{"compound": "BaPtBi", "space_group": "P-6m2, no. 187", "method": "PBEsol", "density [g/cm³]": 9.92, "energy above competing phases [meV/atom]": 26, "states at Fermi level [per eV per atom]": 0.68}
{"compound": "beta-strontium orthosilicate", "method": "r2SCAN", "strongest Raman line [cm-1]": 837, "strongest Raman line percent of area": 26, "strongest Raman line efficiency [×10⁻⁹ per cm per sr]": 29, "total Raman efficiency [×10⁻⁹ per cm per sr]": 110, "mean electronic permittivity": 3.07}
{"compound": "zinc orthotitanate (Zn2TiO4)", "space_group": "I-42d, no. 122", "system": "temperature: 300", "method": "Boltzmann equation in PET-MAD, on a structure that the potential relaxed and DFT didn't", "share of the lattice thermal conductivity that is tunnelling between modes at 300 K by the Boltzmann equation in a learned potential [%]": 3.75, "share of the heat-carrying phonons' scattering that is by four-phonon collisions at 300 K by the Boltzmann equation in a learned potential [%]": 10.1, "free path beyond which half of the heat is carried at 300 K by the Boltzmann equation in a learned potential [nm]": 46.3, "lattice thermal conductivity along a at 300 K by the Boltzmann equation in a learned potential [W/(m K)]": 9.55, "lattice thermal conductivity along b at 300 K by the Boltzmann equation in a learned potential [W/(m K)]": 9.55, "lattice thermal conductivity along c at 300 K by the Boltzmann equation in a learned potential [W/(m K)]": 9.86}
{"compound": "NiCu2In4", "space_group": "R-3m", "system": "+1% biaxial strain in the (0001) plane", "method": "AM05", "volume [Å³ per atom]": 19.2}
{"compound": "Al8C2S7O", "space_group": "Cm, no. 8", "method": "GW (G0W0@r2SCAN)", "computed band gap [eV]": 3.58}
{"compound": "LiCaPdF6", "space_group": "P42nm", "method": "r2SCAN", "electron density of states mass [m_e]": 6.6, "effective density of conduction states at 300 K [per cm³]": 4.3e+20, "distance to the next conduction band of its spin [eV]": 0.00, "distance to the conduction bottom of the other spin [eV]": 0.55, "hole density of states mass [m_e]": 32, "effective density of valence states at 300 K [per cm³]": 4.6e+21}
{"compound": "C10H18CaCl2N2O4", "space_group": "P2_1/c, no. 14", "method": "r2SCAN+rVV10", "volume [Å³ per atom]": 9.3}
{"compound": "RbInSnCl6", "space_group": "P312, no. 149", "method": "r2SCAN+rVV10", "distance to the next valence band [eV]": 1.46}
{"compound": "Ni4ZnAl5", "space_group": "P4/mmm, no. 123", "method": "r2SCAN", "reflectance (450 nm) [%]": 48, "reflectance (550 nm) [%]": 58, "reflectance (633 nm) [%]": 66, "reflectance (650 nm) [%]": 68}
{"compound": "rhombohedral indium oxide", "system": "oxygen vacancy", "method": "r2SCAN with HSE06 band edges", "remark": "further charges may be stable", "zero phonon line (hole capture at charge +1) [eV]": 2.46, "relaxation energy (hole capture at charge +1) [eV]": 0.81, "mean phonon energy (hole capture at charge +1) [meV]": 37, "lower bound on the Huang Rhys factor (hole capture at charge +1)": 21.9, "classical barrier to nonradiative capture (hole capture at charge +1) [eV]": 0.84, "emission peak if radiative (hole capture at charge +1) [eV]": 1.65}
{"compound": "NiPtSi2", "space_group": "P2_1/m, no. 11", "method": "r2SCAN", "plasma energy [eV]": 4.7, "root mean square Fermi speed [×10⁶ m/s]": 0.54, "states of both spins at Fermi level [per eV per atom]": 0.40, "electron phonon coupling lambda": 0.43, "transport electron phonon coupling": 0.48, "phonon energy below which half of the transport coupling lies [meV]": 17}
{"compound": "Ba2RhNbO6", "space_group": "Fm-3m, no. 225", "method": "WC", "remark": "doubtful: it includes the strain energy of another functional's geometry", "formation energy [eV per atom]": -2.49}
{"compound": "Cu3TaSe2S2", "space_group": "Cmm2", "method": "r2SCAN", "elastic constant (C11) [GPa]": 80.9, "elastic constant (C12) [GPa]": 31.5, "elastic constant (C13) [GPa]": 16.4, "elastic constant (C22) [GPa]": 70.0, "elastic constant (C23) [GPa]": 15.8, "elastic constant (C33) [GPa]": 88.3}
{"compound": "K2B4O5(OH)4·H2O", "space_group": "P-1, no. 2", "method": "r2SCAN shifted to the HSE06 gap", "refractive index at long wavelengths": 1.50, "electronic permittivity": 2.26, "refractive index at 589 nm": 1.51, "birefringence at long wavelengths": 0.046, "birefringence at 589 nm": 0.047, "Abbe number": 89}
{"compound": "Rb2SrF2I2", "space_group": "I4/mmm", "system": "on the lattice of Rb2CaF2I2", "method": "PBEsol", "bulk modulus [GPa]": 30}
{"compound": "K2Ca3Si3O10", "space_group": "P-1, no. 2", "method": "r2SCAN", "bulk over shear modulus": 1.39, "longitudinal sound speed [km/s]": 6.29, "transverse sound speed [km/s]": 3.82, "mean sound speed [km/s]": 4.22, "Debye temperature [K]": 526, "minimum lattice thermal conductivity [W/(m K)]": 1.4}
{"compound": "RuCoPtPd", "space_group": "Pmmm, no. 47", "method": "PBEsol", "volume [Å³ per atom]": 13.4}
{"compound": "Mg2HfO4", "space_group": "C2/m, no. 12", "system": "magnesium vacancy", "method": "HSE06", "remark": "further charges may be stable", "transition level above valence band (+3/+2) [eV]": 0.53, "transition level below conduction band (+3/+2) [eV]": 4.96, "transition level above valence band (+2/-1) [eV]": 1.18, "transition level below conduction band (+2/-1) [eV]": 4.31, "transition level above valence band (-1/-2) [eV]": 1.31, "transition level below conduction band (-1/-2) [eV]": 4.17}
{"compound": "MoNi2Al", "space_group": "P4/mmm, no. 123", "method": "WC", "remark": "doubtful", "mean Fermi velocity [10⁵ m/s]": 3.400}
{"compound": "BaCo(SeO3)2", "space_group": "Pnma, no. 62", "method": "r2SCAN+U", "shear modulus [GPa]": 27.8, "Young's modulus [GPa]": 71.7, "Poisson ratio": 0.29, "density [g/cm³]": 4.95, "hydrostatic bulk modulus [GPa]": 50.1, "universal anisotropy index": 0.93}
{"compound": "NaSc2I6", "space_group": "P-31c, no. 163", "method": "r2SCAN+rVV10", "net magnetic moment [μB per atom]": 0.00}
{"compound": "potassium tetraborate (K2B4O7)", "space_group": "P-1, no. 2", "method": "r2SCAN", "electrons per atom (filled shells, K 3p)": 6.0, "band centre from the valence band top (filled shells, K 3p) [eV]": -11.45, "electrons per atom (filled shells, B 2p)": 1.1, "band centre from the valence band top (filled shells, B 2p) [eV]": -5.07, "electrons per atom (filled shells, O 2p)": 5.0, "band centre from the valence band top (filled shells, O 2p) [eV]": -2.93}
{"compound": "zinc tantalate (ZnTa2O6)", "space_group": "P321, no. 150", "system": "at 300 K", "method": "r2SCAN", "lattice thermal conductivity [W/(m K)]": 5.0, "isotopically pure lattice thermal conductivity [W/(m K)]": 5.0, "lattice thermal conductivity in 100 nm grains [W/(m K)]": 3.3, "lattice thermal diffusivity [mm²/s]": 1.8, "isochoric heat capacity [MJ/(m³ K)]": 2.84, "heat capacity weighted anharmonic linewidth percent of frequency": 2.6}
{"compound": "rubidium tellurate (Rb2TeO4)", "space_group": "I-42m, no. 121", "method": "SCAN+rVV10", "computed smallest direct gap [eV]": 3.526}